DFT results

Within r2SCAN+rVV10, for the best-conducting or the mean polarisation, Mg$_{2}$SbN in P6$_{3}$/mmc, no. 194 (remark: above a zero of ε1 at 3.35 eV that is too damped to count) is found to have a lowest plasmon energy ħω_p (highest-conductivity or averaged polarization) of 16.80 eV.